First-principles data

According to HSE06, B4 C1(001) surface [Cm] (outermost layer 2 B, subsurface 2 B, 2 B and B, from the bulk band edges) has a surface ionization energy of 6.60 eV. At the r2SCAN level, the (10-1) surface of SrTaF7 [P21/m] (ending in F over 2 F, from the bulk band edges) shows a surface ionization energy of 10.00 eV. According to r2SCAN+rVV10, KC6O3NH2Cl2(010) surface [P-1] (outermost layer O, subsurface H, from the bulk band edges) has a surface ionization energy of 5.50 eV. According to r2SCAN+rVV10, Pb1 S1(100) surface [Pnma] has a surface ionization energy of 4.67 eV. In experiments on Pb1 S1 (Fm-3m), the surface ionisation energy is 5 eV (photoemission threshold). At the HSE06 level, the (100) surface of Sr4PtZr3O12 [P-1] (ending in O over O and O, from the bulk band edges) shows a surface ionization energy of 6.12 eV. At the r2SCAN level, the (100) surface of NaUO2(BO3) [Pbcm] (ending in Na over O, from the bulk band edges) shows a surface ionization energy of 6.33 eV. At the HSE06 level, the (010) surface of beta-SnS [Cmcm] (ending in Sn over S, from the bulk band edges) shows a surface ionization energy of 4.26 eV. As measured, SnS (Pnma) has a surface ionisation energy of 4.71 eV (single crystal, 300 K, XPS). At the PBEsol level, Ag1 Cl1(110) surface [P42/mnm] (t_film = 7.5 Å) (remark: doubtful: the cells may differ in a second way, such as a distortion that only some of them made, so their differences needn't come from the stated change) shows a surface ionization energy of 6.26 eV. As measured, Ag1 Cl1 (Fm-3m) has a surface ionisation energy of 6 eV (photoemission threshold). According to HSE06, Cd1 Cu2 S1 Sn1 Te3(010) surface [Cm] (outermost layer Cu, subsurface 2 Te, from the bulk band edges) has a surface ionization energy of 5.68 eV. At the HSE06 level, O4 W1 Zn2(24-1) surface [C2/c] (outermost layer half a plane of O, subsurface Zn, ZnWO2, half a plane of O and 2 O, from the bulk band edges) shows a surface ionization energy of 5.90 eV. At the HSE06 level, As2 Ba1 Sr1 Zn1(100) surface [Cmc21] (outermost layer As2 Ba1 Sr1 Zn1, subsurface As2 Ba1 Sr1 Zn1, from the bulk band edges) shows a surface ionization energy of 3.70 eV. According to HSE06, the (101) surface of C5H6N3NaO7 [P21/m] (ending in Na over H2N, from the bulk band edges) has a surface ionization energy of 7.13 eV. At the r2SCAN level, chalcopyrite CdGeAs2(110) surface [I-42d] shows a surface ionization energy of 5.23 eV. At the r2SCAN level, Mg1 N2 Sr2(101) surface [Ibam] (outermost layer Sr, subsurface N, from the bulk band edges) shows a surface ionization energy of 2.33 eV. At the HSE06 level, Ca1 F6 Mn1(311) surface [Fm-3m] (outermost layer F, subsurface half a plane of Ca and 2 F, from the bulk band edges) shows a surface ionization energy of 11.05 eV. According to r2SCAN, the (100) surface of Sr4Hf3SnO12 [P-1] (ending in 2 O over O and Sr2HfSn, from the bulk band edges) has a surface ionization energy of 6.54 eV. At the r2SCAN level, Hf3 O8 Si1(100) surface [P-43m] (outermost layer 2 O, subsurface 2 Hf, from the bulk band edges) shows a surface ionization energy of 8.05 eV. According to r2SCAN+rVV10, Cu2 Mg1 Sn1 Te4(101) surface [I-42m] (outermost layer half a plane of Mg, subsurface Te, from the bulk band edges) has a surface ionization energy of 5.19 eV. At the r2SCAN+rVV10 level, Cu1 La1 Se3 Sr1(010) surface [Cmcm] (outermost layer half a plane of Sr, subsurface 2 Se, from the bulk band edges) shows a surface ionization energy of 3.47 eV. At the HSE06 level, ordered Cd0.5Zn0.5Se(11-3) surface [Cm] (outermost layer CdZnSe2, subsurface CdZnSe2, from the bulk band edges) shows a surface ionization energy of 6.24 eV. At the r2SCAN+rVV10 level, Cd1 Ge1 Rb2 Te4(110) surface [I-42m] shows a surface ionization energy of 3.30 eV. At the HSE06 level, Na5 O5 V1(111) surface [Pbcm] (outermost layer half a plane of Na4O2, subsurface 2 Na, from the bulk band edges) shows a surface ionization energy of 4.22 eV. According to r2SCAN+rVV10, S2 Se1 Te2 Zn5(100) surface [I-4m2] (t_film = 4.0 Å) has a surface ionization energy of 5.28 eV. At the HSE06 level, the (010) surface of Mg2AgInS4 [Cm] (10.1 Å film) shows a surface ionization energy of 6.18 eV. According to HSE06, the (103) surface of Ge4SeS3 [Pm] (ending in GeSeS over Ge, from the bulk band edges) has a surface ionization energy of 5.03 eV. According to r2SCAN, O5 S1 Zn2(100) surface [C2/m] (outermost layer 2 O, subsurface Zn, from the bulk band edges) has a surface ionization energy of 7.41 eV. According to r2SCAN+rVV10, ordered Mg0.75Zn0.25Se(102) surface [I-42m] has a surface ionization energy of 6.35 eV. According to r2SCAN, the (101) surface of Nb2Ir2InSb [I-42d] (ending in Ir over NbSb, from the bulk band edges) has a surface ionization energy of 4.39 eV. According to HSE06, Ca3 S2 Se1(10-10) surface [P-3m1] (outermost layer half a plane of CaSe, subsurface CaS, from the bulk band edges) has a surface ionization energy of 5.32 eV. According to HSE06, Mn2 Mo1 P12(10-1) surface [C2/c] (outermost layer P, subsurface 3 P, from the bulk band edges) has a surface ionization energy of 5.63 eV. According to r2SCAN, Ca1 Ir2 P2(10-11) surface [P3221] (outermost layer Ir, subsurface P, from the bulk band edges) has a surface ionization energy of 4.60 eV. According to HSE06, Nb1 O6 Sr2 Y1(001) surface [P21/c] (outermost layer 2 O, subsurface YNb, from the bulk band edges) has a surface ionization energy of 6.58 eV.